Cl6Li2Re (R-3) by DFT-LDA (remark: not the ground state) -> magnetic moment per formula unit 3.00 μB
Al3CeCu (Fmm2) by PBEsol+SOC (remark: another spin order may be lower) -> magnetic moment 0.51 μB/formula unit
GdZn12 (I4/mmm) by r2SCAN meta-GGA -> net magnetic moment 0.00 μB/formula unit
lithium azide (C2/m) by r2SCAN meta-GGA -> magnetic moment per formula unit 0.00 μB
TcO3 (Pm-3m) by r2SCAN meta-GGA -> net magnetic moment 0.00 μB per formula unit
Pt8Sb (I4/mmm) by r2SCAN meta-GGA -> magnetic moment 0.00 μB/formula unit
Al3Fe2Pd (C2/m) by r2SCAN meta-GGA -> net moment 0.00 μB/formula unit
O4Sn2W (P21/c) by r²SCAN+rVV10 -> net moment per formula unit 0.00 μB